With rev-vdW-DF2, we obtain for AsB₂N [P-3m1] a unit cell volume of 38.87 Å³, a number of atoms in the cell of 4 and a volume per atom of 9.716 Å³. Calculations on TiW [R-3m] with PBEsol yield a unit cell volume (hexagonal axes, 6 atoms) of 96.51 Å³. Calculations on GeIn₂Sc₂Se₈Sn [C222] with PBEsol yield a unit cell volume of 680.8 Å³ and a number of formula units Z of 2. With PBE, we obtain for C₂Nb₃ [Pnma] a unit cell volume (Z = 4) of 249.8 Å³. Calculations on CsRbTe₃ [Cmc2₁] with PBEsol yield a unit cell volume of 817.2 Å³ and a number of formula units Z of 4. Calculations on CO₆Sn₂ [C2] with PBE yield a unit cell volume (Z = 2) of 244.0 Å³ and a volume per atom of 13.56 Å³. Calculations on TiPtGe [P4/nmm] with PET-OMat-S (machine-learned potential) yield a unit cell volume of 114.3 Å³ and a number of atoms in the cell of 6. With PBE, we obtain for AuCsO₂ [Cmcm] a unit cell volume of 415.5 Å³, a number of formula units Z of 4 and a volume per atom of 25.97 Å³. Calculations on CsTlTe [P3m1] with r²SCAN+SOC yield a unit cell volume of 137.5 Å³ and a number of atoms in the cell of 3. Calculations on TaZn₇ [Fm-3m] with rMS-RPBEl yield a unit cell volume of 474.6 Å³ and a number of atoms in the cell of 32. Calculations on dilead trioxide [P2₁/c] with HSE06 yield a unit cell volume (Z = 4) of 310.8 Å³. With EAM (force field), we obtain for WCoNi2 [I4/mmm] a unit cell volume (8 atoms) of 95.56 Å³. Calculations on Cu₈Ge₃ [C2/m] with r²SCAN yield a unit cell volume (Z = 2) of 276.5 Å³. Calculations on AsO₃Sc [Pnma] with r²SCAN yield a unit cell volume (20 atoms) of 238.4 Å³. Calculations on In₂Ni₃Te₂ [C2/m] with PET-OMAD-S (machine-learned potential) yield a unit cell volume of 265.9 Å³ and a number of atoms in the cell of 14. With PBEsol, we obtain for Hf₄LaZn₈ [P6/mmm] a unit cell volume (Z = 1) of 226.8 Å³. Calculations on Al₃NbZr₄ [C2/m] with r²SCAN yield a unit cell volume (32 atoms) of 637.1 Å³. Calculations on barium beryllium fluoride [Pnma] with r²SCAN yield a unit cell volume of 328.8 Å³, a number of atoms in the cell of 24 and a volume per atom of 13.70 Å³. With PBE, we obtain for H₂MgO₅P₂ [I4₁] a unit cell volume (Z = 4) of 1277 Å³ and a volume per atom of 31.93 Å³. With r²SCAN, we obtain for Cu₃Pt₅ [R-3m] a unit cell volume (hexagonal axes) of 338.4 Å³ and a number of atoms in the cell of 24. With LDA, we obtain for Al₂BiLaO₆ [I-42m] a unit cell volume (20 atoms) of 209.6 Å³ and a volume per atom of 10.48 Å³. Calculations on Ba3SrSb3 [P213] with r²SCAN+rVV10 yield a unit cell volume (Z = 4) of 1101 Å³. With PBE, we obtain for Sc2Ti5B6N4 [R-3m] a unit cell volume (hexagonal axes) of 480.4 Å³ and a number of formula units Z of 3. With LDA, we obtain for delafossite copper indium oxide a unit cell volume (hexagonal axes, Z = 3) of 160.8 Å³. Calculations on CaF₆Tc [Fm-3m] with LDA yield a unit cell volume of 554.4 Å³ and a number of formula units Z of 4. With PET-OMat-S (machine-learned potential), we obtain for rutile-type zirconium(IV) oxide a unit cell volume (Z = 2) of 78.50 Å³. Calculations on O₄SnZr [Cmmm] with rigid-ion Morse (force field) yield a unit cell volume of 148.6 Å³ and a number of formula units Z of 2. With HSE06+D3(BJ), we obtain for ethanenitrile [P2₁/c] a unit cell volume of 245.5 Å³, a number of atoms in the cell of 24 and a volume per atom of 10.23 Å³. Calculations on FInLi₂O₂ [P-3m1] with PET-OMAD-S (machine-learned potential) yield a unit cell volume (6 atoms) of 61.20 Å³. With revTPSS, we obtain for o-silicon monophosphide a unit cell volume (Z = 24) of 1057 Å³. Calculations on Ag₃InMg₂ [P-3m1] with r²SCAN yield a unit cell volume of 110.8 Å³ and a number of atoms in the cell of 6. Calculations on cubic dilithium sulfide with r²SCAN+D3(BJ) yield a unit cell volume of 181.2 Å³ and a number of atoms in the cell of 12.